1. monoclinic ZrMoSn2S8 (#12): PET-MAD-S 1.6 (machine-learned potential) unit cell volume (Z = 2) 559.4 Å³, volume per atom 23.31 Å³
2. rhombohedral tungsten diboride (#166): HSE06 unit cell volume (hexagonal axes) 84.98 Å³, number of atoms in the cell 9